First-principles data

Within r²SCAN, Co2B (I4/mcm) is found to have a sum of the elastic compliance constants s11 and s12 at 0 K of 2.32 1/TPa, an elastic compliance S13 at 0 K of -1.24 1/TPa and an elastic compliance S33 at 0 K of 4.04 1/TPa.
ZnMgO₂ (No. 26) was studied in r²SCAN, where its elastic compliance S11 at 0 K equals 7.74 1/TPa, its elastic compliance S22 at 0 K equals 8.10 1/TPa, its elastic compliance S33 at 0 K equals 8.33 1/TPa, its elastic compliance S12 at 0 K equals -3.04 1/TPa, its elastic compliance S13 at 0 K equals -2.56 1/TPa and its elastic compliance S23 at 0 K equals -2.71 1/TPa.
Within r²SCAN, IrRu₃O₈ (No. 71) is found to have an elastic compliance S11 at 0 K of 2.28 1/TPa, an elastic compliance S22 at 0 K of 2.30 1/TPa, an elastic compliance S33 at 0 K of 2.25 1/TPa, an elastic compliance S12 at 0 K of -0.77 1/TPa, an elastic compliance S13 at 0 K of -0.77 1/TPa and an elastic compliance S23 at 0 K of 0.06 1/TPa.